Simulation summary

| crystal | space group | case | method | result |
|---|---|---|---|---|
| tetragonal Au3Ge4La2Mg | P-4m2, no. 115 | - | r2SCAN meta-GGA | density 9.24 g/cm³ |
| orthorhombic ordered BaSe0.5S0.5 | Pmmn, no. 59 | at 300 K | r2SCAN+rVV10 | median free path (heat carriers) 42 nm; median speed (heat carriers) 1.9 km/s; median lifetime (heat carriers) 20 ps |
| triclinic Cu2S3SeSnZn | P1, no. 1 | (11-1) slab, Cu-terminated, with SnS2 beneath, from the bulk band edges | r2SCAN meta-GGA | surface ionization energy 5.40 eV |
| monoclinic Cl9CuMg2Rb3 | C2/m, no. 12 | - | HSE06 hybrid DFT | sizes of the largest moments within atomic spheres (Cu) 0.71 μB |